According to HSE06, Sc6BiAs2P3 (space group C2/m) has a calculated band gap with spin-orbit coupling of 0.00 eV.